Simulation summary

r²SCAN+rVV10 run on Fm-3m Al(110) on P31c Si3N4(10-10) (remark: this method failed a lab check: work of separation) finished: work of separation = 2.48 J/m²
r²SCAN+rVV10 run on In2GaAs3 (116) surface in #119, In2GaAs3 termination above In2GaAs3, from the bulk band edges finished: surface electron affinity = 4.79 eV
DFT (PBEsol) run on Ba3SiO in #74 finished: shear modulus (Hill average) = 16.78 GPa, Young's modulus (Hill average) = 44.47 GPa, Poisson's ratio (Hill average) = 0.325, longitudinal speed of sound in a polycrystal = 3.551 km/s, transverse speed of sound in a polycrystal = 1.809 km/s, elastic Debye temperature = 195.2 K
r2SCAN meta-GGA run on ScMg4Rh5 in P4/mmm finished: states at the Fermi level = 0.43 per eV per atom